Calculated properties

We ran r²SCAN+rVV10 on orthorhombic LiPb₂SbSe₄ (Imma) and found that its states at the Fermi level per eV per atom of its element (Pb 6s) is 0.00, its states at the Fermi level per eV per atom of its element (Pb 6p) is 0.002, its states at the Fermi level per eV per atom of its element (Sb 5s) is 0.001, its states at the Fermi level per eV per atom of its element (Sb 5p) is 0.004 and its states at the Fermi level per eV per atom of its element (Se 4p) is 0.001.